Computed values

formula, symmetry, theory, result
thallium copper tantalum selenide (TlCu23Ta8Se32), P-42m, r²SCANh, unit cell volume 1526 Å³; number of atoms in the cell 64
Na2MnBr2Cl2, Cmmm, DFT-r2SCAN, cell volume V (14 atoms) 361.1 Å³